Calculated properties

Crystal & Symmetry & Functional & Result \\
\hline
tetragonal SrMnNiP$_2$ & I$\bar{4}$m2 & r2SCAN meta-GGA & volume of the unit cell 179.2 Å³; number of atoms in the cell 10; volume per atom 17.92 Å³ \\
Sr3CaF8 & Pm-3m & PET-MAD-S 1.6 (machine-learned potential) & cell volume 186.3 Å³; number of formula units Z 1 \\
Eu2CaO3 & C2/c & PBE+U & cell volume V 390.7 Å³; number of formula units Z 4 \\
tetragonal Cs$_3$NaS$_2$ & P$\bar{4}$m2 & PET-OMat-S (machine-learned potential) & conventional cell volume 250.4 Å³; number of formula units Z 1 \\
rhombohedral Hf$_4$Nb$_3$C$_6$ & R$\bar{3}$m & PET-OMAD-S (machine-learned potential) & cell volume (hexagonal axes) 531.3 Å³; number of atoms in the cell 39 \\
monoclinic C$_9$H$_{10}$P$_2$ & P2$_1$ & r2SCAN+D3(BJ) & unit cell volume (Z = 2) 456.1 Å³ \\
hexagonal iron(III) hydroxide & P6$_3$ & r2SCAN meta-GGA & unit cell volume 104.6 Å³; number of formula units Z 2 \\
tetragonal SrMnC & P4/nmm & r2SCAN+rVV10 & volume of the unit cell (6 atoms) 109.3 Å³; volume per atom 18.22 Å³ \\